DFT results

cubic AgAuY$_2$ (#225), gold-197 Mössbauer spectra
functional: r2SCAN meta-GGA
Au Mössbauer ΔE$_Q$: 0.00 mm/s